Computed values

L12 TiCo3 in Pm-3m by PBEsol+DMFT → electronic heat capacity coefficient γ 25.388 mJ/(mol K²)